Calculated properties

r2SCAN+U+rVV10 gives monoclinic VSnF4 (C2/m) a unit cell volume of 387.8 Å³, a number of formula units Z of 4 and a volume per atom of 16.16 Å³.

PBEsol predicts that orthorhombic BiFe4As (Imma) has a unit-cell volume of 359.8 Å³, a number of formula units Z of 4 and a volume per atom of 14.99 Å³.

AM05 predicts that cubic ZnCuTiMg (F-43m) has a volume of the unit cell (16 atoms) of 238.2 Å³.

MACE-MPA-0 (machine-learned potential) gives PbFCl-type bismuthyl bromide (remark: doubtful: it relaxed to a cell whose proportions differ from the given one's by over 8%) a conventional cell volume (6 atoms) of 143.2 Å³.